Computed values

Task: estimate the DFT-PBEsol result for MgCd3SeSTe2 [Pm].
Answer: volume of the unit cell (8 atoms) 237.5 Å³

Task: estimate the r2SCAN+rVV10 result for ReN2Cl3 [Cm].
Answer: volume of the unit cell 967.7 Å³ and number of atoms in the cell 36

Q: What does SevenNet-l3i5 (machine-learned potential) give for Ba6Cr3O14 [P3]?
A: The volume of the unit cell (Z = 1) is 420.4 Å³.

Task: estimate the r2SCAN+U result for PbCo2(AsO4)2 [R-3].
Answer: volume of the unit cell (hexagonal axes, 39 atoms) 481.3 Å³

Q: What does SevenNet-0 (machine-learned potential) give for YTi2Co2 [I4/mmm] (remark: doubtful: it relaxed to a cell whose proportions differ from the given one's by over 8%)?
A: The volume of the unit cell (Z = 2) is 168.7 Å³.

Q: What does SevenNet-l3i5 (machine-learned potential) give for InGaZnO4 [R3m]?
A: The volume of the unit cell (hexagonal axes) is 255.4 Å³ and the number of formula units Z is 3.

Task: estimate the DFT (r2SCAN) result for Hf2ZrTaSi4 [Pmm2].
Answer: volume of the unit cell (8 atoms) 138.0 Å³ and volume per atom 17.25 Å³

Q: What does LAK give for Zr4N [Pm-3m]?
A: The volume of the unit cell is 99.26 Å³, the number of atoms in the cell is 5 and the volume per atom is 19.85 Å³.